{"formula": "SrMg", "sg": "Cmcm", "xc": "r2SCAN", "nearest neighbours (Mg–Mg) [Å]": 3.19, "nearest neighbours (Sr–Mg) [Å]": 3.63}